DFT results

crystal & symmetry & system & method & remark & result \\
\hline
S1 Se3 Sn5 Te1 & R3m, no. 160 & - & DFT (PBEsol) & - & polycrystalline shear modulus in the Voigt-Reuss-Hill approximation 31.61 GPa; Hill-averaged Young's modulus 79.52 GPa; elastic stiffness c11 95.97 GPa; elastic stiffness c12 27.84 GPa; elastic stiffness c13 42.01 GPa; elastic stiffness c33 76.58 GPa \\
CaCu5-type YbNi$_{5}$ & - & (10-11) surface, a half-occupied layer of Ni termination above Ni and YbNi$_{2}$ & r2SCAN meta-GGA & - & site-projected magnetic moment of the outermost Ni atoms 0.79 Bohr magnetons; site-projected magnetic moment of the outermost Yb atoms 0.40 Bohr magnetons \\
Ag2InAlSe4 & I-4 & Sn on In's site & r²SCAN+rVV10 with HSE06 band edges & - & ZPL (h⁺ capture at q = 0) 1.30 eV; lattice relaxation energy for hole capture by the 0 charge state 0.32 eV; average vibrational quantum for hole capture by a center of charge 0 25 meV; lower-bound estimate of the Huang–Rhys parameter S for hole trapping in charge state 0 12.9; classical hole capture barrier from the configuration coordinate diagram (initial charge 0) 0.75 eV; luminescence band maximum for radiative capture of a hole by the defect with charge 0 0.98 eV \\
N8 Y5 Zr3 & R-3m, no. 166 & (0001) surface, a half-occupied layer of Y termination above 4 N & r2SCAN meta-GGA & - & mean specific surface energy 2.46 J m⁻²; half the trace of the mean surface stress tensor (tensile positive) 1.3 N/m \\
Al6 O16 Ta1 V3 & P-1, no. 2 & - & HSE06 hybrid DFT & - & modulus of elasticity (HSE06) 332 GPa; shear modulus (HSE06) 131 GPa; modulus of volume elasticity 239 GPa \\
Cd1 Pb1 Se3 Sn2 Te1 & Pmm2, no. 25 & - & HSE06 hybrid DFT & doubtful & density of states within about 0.4 eV of the Fermi energy 0.043 states/eV per atom \\
ScCuGe & P-62m & (20-21) surface & r2SCAN meta-GGA & - & WF 4.05 eV \\
Ir2 Lu1 & Fd-3m, no. 227 & - & HSE06+D3 & - & formation energy -0.86 eV per atom \\